Crystal & Space group & Functional & Calculated minimum vertical band gap [eV] \\
\hline
YScInN$_{3}$ & I4mm, #107 & HLE17 & 1.143 \\